First-principles data

compound & symmetry & method & result \\
\hline
manganese mononitride (MnN) & P6$_{3}$/mmc, No. 194 & r2SCAN & convex hull distance ΔE$_{hull}$ 126 meV atom⁻¹; cohesion energy 4.47 eV/atom; Fermi-level density of states 0.38 per eV per atom; Sommerfeld constant without mass enhancement 1.80 mJ/(mol K²); density 6.20 g cm⁻³ \\
Os$_{2}$Yb$_{3}$O$_{10}$ & C2/m, No. 12 & r2SCAN & convex hull distance ΔE$_{hull}$ 47 meV atom⁻¹; cohesion energy 5.64 eV/atom; Fermi-level density of states 0.77 per eV per atom; Sommerfeld constant without mass enhancement 27.3 mJ/(mol K²); density 10.08 g cm⁻³ \\
AlPtLi$_{2}$ & F-43m, No. 216 & r2SCAN & convex hull distance ΔE$_{hull}$ 0.0 meV atom⁻¹; cohesion energy 3.83 eV/atom; Fermi-level density of states 0.33 per eV per atom; Sommerfeld constant without mass enhancement 3.12 mJ/(mol K²); density 7.21 g cm⁻³; formation energy with SOC -0.714 eV/atom \\
PuPa$_{2}$Sr$_{3}$P$_{6}$ & C2/m, No. 12 & r2SCAN+rVV10 & convex hull distance ΔE$_{hull}$ 17 meV atom⁻¹; cohesion energy 5.15 eV/atom; Fermi-level density of states 0.56 per eV per atom; Sommerfeld constant without mass enhancement 15.8 mJ/(mol K²); density 6.22 g cm⁻³; formation energy with SOC -1.455 eV/atom \\
SnGeP2 & Ima2 & r2SCAN & convex hull distance ΔE$_{hull}$ 99 meV atom⁻¹; cohesion energy 3.42 eV/atom; Fermi-level density of states 0.24 per eV per atom; Sommerfeld constant without mass enhancement 2.28 mJ/(mol K²); density 5.21 g cm⁻³; formation energy with SOC 0.063 eV/atom \\
AuPt$_{3}$Ca$_{2}$Ge$_{4}$ & P-4m2, No. 115 & r2SCAN & convex hull distance ΔE$_{hull}$ 21 meV atom⁻¹; cohesion energy 4.75 eV/atom; Fermi-level density of states 0.37 per eV per atom; Sommerfeld constant without mass enhancement 8.7 mJ/(mol K²); density 9.97 g cm⁻³; formation energy with SOC -0.732 eV/atom \\
Pd$_{4}$NiMo & P2/m, No. 10 & r2SCAN & convex hull distance ΔE$_{hull}$ 72 meV atom⁻¹; cohesion energy 4.46 eV/atom; Fermi-level density of states 0.83 per eV per atom; Sommerfeld constant without mass enhancement 11.76 mJ/(mol K²); density 11.28 g cm⁻³ \\
AgCuIn2Se4 & I-42m & r2SCAN+rVV10 & convex hull distance ΔE$_{hull}$ 6 meV atom⁻¹; cohesion energy 3.44 eV/atom; Fermi-level density of states 0.003 per eV per atom; Sommerfeld constant without mass enhancement 0.056 mJ/(mol K²); density 5.77 g cm⁻³ \\
Sc$_{3}$Sb$_{2}$Te & P6$_{3}$/mmc, No. 194 & r2SCAN+rVV10 & convex hull distance ΔE$_{hull}$ 0.0 meV atom⁻¹; cohesion energy 4.70 eV/atom; Fermi-level density of states 0.37 per eV per atom; Sommerfeld constant without mass enhancement 5.22 mJ/(mol K²); density 5.55 g cm⁻³; formation energy with SOC -1.238 eV/atom \\
ZnCo$_{4}$V$_{3}$ & P4/mmm, No. 123 & r2SCAN & convex hull distance ΔE$_{hull}$ 44 meV atom⁻¹; cohesion energy 4.41 eV/atom; Fermi-level density of states 0.67 per eV per atom; Sommerfeld constant without mass enhancement 12.64 mJ/(mol K²); density 7.96 g cm⁻³ \\
ZnAu$_{2}$Ca & Pnma, No. 62 & r2SCAN & convex hull distance ΔE$_{hull}$ 0.0 meV atom⁻¹; cohesion energy 3.24 eV/atom; Fermi-level density of states 0.36 per eV per atom; Sommerfeld constant without mass enhancement 3.40 mJ/(mol K²); density 10.25 g cm⁻³; formation energy with SOC -0.646 eV/atom \\
CuRuMgSc & F-43m, No. 216 & r2SCAN & convex hull distance ΔE$_{hull}$ 110 meV atom⁻¹; cohesion energy 4.21 eV/atom; Fermi-level density of states 0.25 per eV per atom; Sommerfeld constant without mass enhancement 2.32 mJ/(mol K²); density 6.18 g cm⁻³ \\
Ni$_{9}$WSc$_{2}$ & P4/mmm, No. 123 & r2SCAN & convex hull distance ΔE$_{hull}$ 21 meV atom⁻¹; cohesion energy 5.09 eV/atom; Fermi-level density of states 0.33 per eV per atom; Sommerfeld constant without mass enhancement 9.2 mJ/(mol K²); density 9.17 g cm⁻³; formation energy with SOC -0.267 eV/atom \\
MnMgLi$_{4}$O$_{6}$ & C2, No. 5 & r2SCAN+U & convex hull distance ΔE$_{hull}$ 135 meV atom⁻¹; Fermi-level density of states 0.35 per eV per atom; Sommerfeld constant without mass enhancement 9.8 mJ/(mol K²); density 3.32 g cm⁻³ \\
Pt$_{9}$Pd$_{2}$Ni & P4/mmm, No. 123 & r2SCAN & convex hull distance ΔE$_{hull}$ 1 meV atom⁻¹; cohesion energy 5.39 eV/atom; Fermi-level density of states 1.37 per eV per atom; Sommerfeld constant without mass enhancement 38.8 mJ/(mol K²); density 18.84 g cm⁻³; formation energy with SOC -0.052 eV/atom \\
Al$_{5}$Co$_{24}$ & I-43m, No. 217 & r2SCAN & convex hull distance ΔE$_{hull}$ 90 meV atom⁻¹; cohesion energy 4.63 eV/atom; Fermi-level density of states 0.82 per eV per atom; Sommerfeld constant without mass enhancement 56.3 mJ/(mol K²); density 7.84 g cm⁻³ \\